Simulation summary

Compound  Space group  Functional  Permittivity at 633 nm (ε1)  Permittivity at 633 nm (ε2)
PtCu2Zn5  I4/mmm  r2SCAN  -12  9.7
trigonal CdBiSb  P3m1  r²SCAN+rVV10  -21  24
orthorhombic ThSiH  Cmcm  r2SCAN  -2.7  12
cubic SrAu$_4$Sn  F-43m  r2SCAN  8.0  27
ZrNbSi2  Pmc21  r2SCAN  1.4  19
cubic TiNiZnAl  F-43m  r2SCAN  4.6  16
tetragonal WPt$_9$Cu$_2$  P4/mmm  r2SCAN  -17  34
tetragonal Sr$_2$CaZn$_3$  P4/mmm  r2SCAN  -6.5  11
tetragonal CaCu$_2$Au$_4$  I4/mmm  r2SCAN  -11  13
cubic NbCoZn$_2$  F-43m  r2SCAN  7.9  29
Y4SbTe3  Cmmm  r²SCAN+rVV10  2.2  2.7
orthorhombic TbNiAl$_4$  Cmcm  r2SCAN  0.79  23
Na3Sr2YbBiAs2  Amm2  r²SCAN+rVV10  12  2.4
Li2Ta3N5  C2/m  r2SCAN  2.0  5.0
orthorhombic Na$_2$HgPb  Cmcm  r2SCAN  -10  21
rhombohedral Y$_2$MoRu$_3$  R-3m  r2SCAN  -0.19  32
monoclinic Ir$_3$Bi$_2$S$_2$  C2/m  r2SCAN  9.3  16
tetragonal MgAg$_4$Au$_4$  I4/mmm  r2SCAN  -16  4.2
monoclinic Cu$_2$RhSe$_4$  P2/m  r2SCAN  8.9  12
YHf2Cu4Si4  Immm  r2SCAN  8.0  25
monoclinic HfIrZn$_{11}$  C2/m  r2SCAN  -3.8  20
tetragonal Y$_2$RhAu$_3$Ga$_4$  P-4m2  r2SCAN  -2.7  15
orthorhombic La$_3$YAs$_4$  Cmmm  r²SCAN+rVV10  8.2  8.9
monoclinic Ni$_3$RuSi$_4$  Pm  r2SCAN  8.1  19
SmAuBi2  P4/nmm  r²SCAN+rVV10  -6.3  29
orthorhombic CePt  Cmcm  r2SCAN  7.1  13
Ni2PtSn  P4/mmm  r2SCAN  -13  30
Y4SnPS2  P2/m  r2SCAN  4.5  7.9
orthorhombic Yb$_4$Ge$_3$Si  Pmm2  r2SCAN  5.6  9.5
hexagonal HfCrSi  P-62m  r2SCAN  5.0  24
Ta5Mo2  C2/m  r2SCAN  -0.46  20
tetragonal La$_2$Rh$_4$AlSi$_3$  P-4m2  r2SCAN  -1.8  14